Computed values

crystal  symmetry  system  functional  result
K$_{2}$Sb$_{4}$S$_{7}$  #15  -  r2SCAN+rVV10  lattice thermal conductivity in its best direction at 300 K by the Boltzmann equation in r2SCAN 0.91 W/(m K)
Cs2MgSnTe4  I-42m  temperature: 300  r2SCAN+rVV10  lattice thermal conductivity in its best direction at 300 K by the Boltzmann equation in r2SCAN 1.53 W/(m K); mean lattice thermal conductivity with one isotope of each element at 300 K by the Boltzmann equation in r2SCAN 1.04 W/(m K); share of the heat-carrying phonons' scattering that is by four-phonon collisions at 300 K by the Boltzmann equation in r2SCAN 9.8 %; free path beyond which half of the heat is carried at 300 K by the Boltzmann equation in r2SCAN 13.6 nm; lattice thermal conductivity along a at 300 K by the Boltzmann equation in r2SCAN 0.78 W/(m K); lattice thermal conductivity along b at 300 K by the Boltzmann equation in r2SCAN 0.78 W/(m K)
indium gallium nitride InGa$_{2}$N$_{3}$  #33  -  r2SCAN+rVV10  lattice thermal conductivity in its best direction at 300 K by the Boltzmann equation in r2SCAN 68.28 W/(m K); rise in the lattice thermal conductivity in r2SCAN with dispersion forces at 300 K with one isotope of each element 7.7 %
strontium calcium oxide SrCa$_{3}$O$_{4}$  #221  -  r2SCAN meta-GGA  lattice thermal conductivity in its best direction at 300 K by the Boltzmann equation in r2SCAN 11.02 W/(m K)
CaGaGeH  #156  -  r2SCAN+rVV10  lattice thermal conductivity in its best direction at 300 K by the Boltzmann equation in r2SCAN 6.90 W/(m K)
Cd$_{2}$AsP  #19  temperature: 300  r2SCAN+rVV10  lattice thermal conductivity in its best direction at 300 K by the Boltzmann equation in r2SCAN 1.82 W/(m K); mean lattice thermal conductivity with one isotope of each element at 300 K by the Boltzmann equation in r2SCAN 1.65 W/(m K); share of the heat-carrying phonons' scattering that is by four-phonon collisions at 300 K by the Boltzmann equation in r2SCAN 12.9 %; free path beyond which half of the heat is carried at 300 K by the Boltzmann equation in r2SCAN 64.7 nm; lattice thermal conductivity along a at 300 K by the Boltzmann equation in r2SCAN 1.47 W/(m K); lattice thermal conductivity along b at 300 K by the Boltzmann equation in r2SCAN 1.63 W/(m K)
beta-HfMo2O8  C2/c  -  r2SCAN meta-GGA  lattice thermal conductivity in its best direction at 300 K by the Boltzmann equation in r2SCAN 3.01 W/(m K)
antifluorite Li$_{2}$O  -  temperature: 300  r2SCAN meta-GGA  lattice thermal conductivity in its best direction at 300 K by the Boltzmann equation in r2SCAN 22.39 W/(m K); mean lattice thermal conductivity with one isotope of each element at 300 K by the Boltzmann equation in r2SCAN 23.25 W/(m K); share of the heat-carrying phonons' scattering that is by four-phonon collisions at 300 K by the Boltzmann equation in r2SCAN 10.0 %; free path beyond which half of the heat is carried at 300 K by the Boltzmann equation in r2SCAN 11.4 nm; lattice thermal conductivity along a at 300 K by the Boltzmann equation in r2SCAN 22.39 W/(m K); lattice thermal conductivity along b at 300 K by the Boltzmann equation in r2SCAN 22.39 W/(m K)
sodium indium sulfide NaInS$_{2}$  #166  -  r2SCAN+rVV10  lattice thermal conductivity in its best direction at 300 K by the Boltzmann equation in r2SCAN 3.80 W/(m K)